{"formula": "Ti6PtSb", "sg": "No. 200", "xc": "r2SCAN", "magnetic moment [μB/formula unit]": 0.00}
{"formula": "MgFeCr4O8", "sg": "No. 44", "xc": "PBEsol", "remark": "another spin order may be lower", "magnetic moment [μB/formula unit]": 4.00}
{"formula": "NaVO2(OH)2", "sg": "No. 62", "xc": "r2SCAN", "magnetic moment [μB/formula unit]": 0.00}
{"formula": "TbMgAl6", "sg": "No. 225", "xc": "r2SCAN", "remark": "4f moments left out", "magnetic moment [μB/formula unit]": 0.00}
{"formula": "Hf3SnO8", "sg": "P2", "xc": "HSE06", "magnetic moment [μB/formula unit]": 0.00}
{"formula": "dibarium silicate", "sg": "No. 220", "xc": "r²SCAN0", "magnetic moment [μB/formula unit]": 0.00}
{"formula": "Cs2LiTmCl6", "sg": "No. 225", "xc": "r2SCAN", "remark": "4f moments left out", "magnetic moment [μB/formula unit]": 0.00}
{"formula": "LaCoSi2", "sg": "No. 63", "xc": "r2SCAN", "remark": "other calculations of this phase find no net moment", "magnetic moment [μB/formula unit]": 0.73}
{"formula": "MnRhP", "sg": "P-62m", "xc": "r2SCAN", "magnetic moment [μB/formula unit]": 0.00}
{"formula": "CoGaAl2O6", "sg": "No. 13", "xc": "r2SCAN", "magnetic moment [μB/formula unit]": 0.00}
{"formula": "ZnPaMo2O8", "sg": "No. 82", "xc": "r²SCAN+U", "magnetic moment [μB/formula unit]": 3.0}
{"formula": "Ga2Te2Se", "sg": "Imm2", "xc": "r²SCAN+rVV10", "magnetic moment [μB/formula unit]": 0.00}
{"formula": "Sr2Al2O5", "sg": "No. 46", "xc": "HSE06", "magnetic moment [μB/formula unit]": 0.00}
{"formula": "Co2Cu2Al", "sg": "No. 139", "xc": "r2SCAN", "remark": "another spin order may be lower", "magnetic moment [μB/formula unit]": 2.82}
{"formula": "YRu3Si2", "sg": "No. 74", "xc": "r2SCAN", "magnetic moment [μB/formula unit]": 0.88}
{"formula": "CrTi2NbN4", "sg": "No. 160", "xc": "TASK", "remark": "another spin order may be lower", "magnetic moment [μB/formula unit]": 2.60}